Computed values

Crystal  Space group  Theory  Remark  Result
monoclinic W3Se4STe  #8  GFN1-xTB (tight binding)  doubtful: it relaxed to a cell whose proportions differ from the given one's by over 8%  unit cell volume (Z = 2) 332.6 Å³
trigonal MoWSi4C6  #156  PBEsol  -  volume of the conventional unit cell (12 atoms) 133.4 Å³
rhombohedral Au4SrS3  #167  r2SCAN+rVV10  -  volume of the unit cell (hexagonal axes, 48 atoms) 1063 Å³; volume per atom 22.14 Å³
cubic Al3Ca4LiN6  #229  PBEsol  -  unit cell volume 435.0 Å³; number of atoms in the cell 28; volume per atom 15.54 Å³
tetragonal CuAg2SbTe4  #121  BEEF-vdW  -  unit-cell volume (16 atoms) 530.6 Å³
monoclinic Pt2Br5ClI2  #8  PET-OMAD-S+D3(BJ) (machine-learned potential)  -  unit cell volume (20 atoms) 499.3 Å³
trigonal ZnHgCd4Te6  #156  r2SCAN  -  cell volume 410.6 Å³; number of formula units Z 1; volume per atom 34.22 Å³
BaMgSi  P4/nmm  MACE-MPA-0 (machine-learned potential)  -  unit cell volume (Z = 2) 171.6 Å³
orthorhombic Al2Os  #62  HSE12  -  cell volume 165.5 Å³; number of atoms in the cell 12; volume per atom 13.79 Å³
orthorhombic Bi4TiZr3  #59  r2SCAN+rVV10  -  cell volume (16 atoms) 397.4 Å³; volume per atom 24.84 Å³
hexagonal zinc selenide  -  PET-OMat-S (machine-learned potential)  -  unit cell volume (Z = 2) 94.59 Å³
orthorhombic Al4Co2RhRu  #25  PET-OMat-S (machine-learned potential)  -  volume of the unit cell 201.8 Å³; number of atoms in the cell 16
rhombohedral GeBr3  #148  PBEsol+D3  -  unit-cell volume (hexagonal axes) 762.8 Å³; number of formula units Z 6
tetragonal CuBaTeF  #129  r2SCAN+rVV10  -  cell volume 180.2 Å³; number of atoms in the cell 8; volume per atom 22.53 Å³
monoclinic SnZn2SeS3  #8  r2SCAN+SOC  -  volume of the unit cell 327.0 Å³; number of formula units Z 2
Ga2STe2  Cc  PBEsol  -  unit cell volume (20 atoms) 561.8 Å³